Ti6SnBi (space group Pm-3, no. 200) / DFT-r2SCAN / cell volume (Z = 1): 148.2 Å³ / volume per atom: 18.53 Å³
hafnium disilicide (HfSi2) (space group Fddd, no. 70) / DFT-r2SCAN / cell volume (24 atoms): 383.3 Å³
Hf2TiO6 (space group Immm, no. 71) / MACE-MPA-0 (machine-learned potential) / cell volume: 187.3 Å³ / number of atoms in the cell: 18
TiWAl10 (space group P312, no. 149) / DFT-PBEsol / cell volume (Z = 1): 186.4 Å³